crystal & space group & system & functional & remark & formation energy [eV] \\
\hline
Y7Au2Te2 & Imm2 & neutral Te vacancy (8-fold site), 33-atom cell, from the pure elements & TM & doubtful: it includes the strain energy of another functional's geometry & 4.4 \\
Y2Zn4GaAl3 & P-4m2 & neutral Ga-on-Al antisite (4-fold site), 30-atom cell, from the pure elements & r2SCAN meta-GGA & - & 0.0 \\
Pb7Se3Te4 & Cm & neutral Se vacancy (site 2 of 3), 42-atom cell, from the pure elements & MACE-MPA-0 (machine-learned potential) & - & 1.8 \\
Nb$_8$Mn & I4/mmm, no. 139 & neutral manganese-site vacancy (VMn), Mn-rich conditions & r2SCAN meta-GGA & - & 2.1 \\
MoTeSe & Pnma, no. 62 & neutral molybdenum-site vacancy (VMo), Mo-rich conditions & r²SCAN+rVV10 & - & 4.8 \\
La4Pt & I4/m & neutral La interstitial, 25-atom cell, Pt-rich & r²SCAN+SOC & doubtful: it includes the strain energy of another functional's geometry & 0.8 \\
ordered In$_{0.8}$Ga$_{0.2}$ & P4/nbm, no. 125 & neutral indium-site vacancy (VIn), In-rich conditions & r2SCAN meta-GGA & - & 0.4 \\
Ca2Ru2O7 & Fd-3m & neutral Ca vacancy, Ca-rich & r2SCAN meta-GGA & - & 9.2 \\
Ba$_3$TaSn$_2$O$_9$ & P2/m, no. 10 & neutral oxygen-site vacancy (VO) (site 4 of 4), pure-element reservoirs, 30-atom supercell & DFT-LDA & doubtful: it includes the strain energy of another functional's geometry & 3.5 \\
MgVRuCo & F-43m & neutral Ru vacancy, 32-atom cell, from the pure elements & DFT-LDA & doubtful: it includes the strain energy of another functional's geometry & 1.7 \\
Bi2MgTe4 & C2/m & neutral Mg vacancy, Mg-rich & r²SCAN+rVV10 & - & 3.0 \\
Ni$_2$AgTe$_3$ & P$\bar{3}$m1, no. 164 & neutral silver antisite on the nickel site (AgNi) (next to 6 Te), pure-element reservoirs, 36-atom supercell & HSE06 hybrid DFT & doubtful: it includes the strain energy of another functional's geometry & 0.7 \\
NiCu$_{15}$ & P$\bar{6}$m2, no. 187 & neutral copper-site vacancy (VCu) (site 1 of 5), in the copper-rich limit, using a cell of 48 atoms & HSE06 hybrid DFT & doubtful: it includes the strain energy of another functional's geometry & 1.0 \\
CaCuIn$_2$ & Cmcm, no. 63 & neutral copper-site vacancy (VCu), Cu-rich conditions & r2SCAN meta-GGA & - & 0.6 \\
Ag2ZnSiTe4 & I-42m & neutral Te vacancy, Te-rich & r²SCAN+rVV10 & - & 1.7 \\
YZnAsO & P4/nmm, no. 129 & neutral zinc-site vacancy (VZn), Zn-rich conditions & r2SCAN meta-GGA & - & 1.1 \\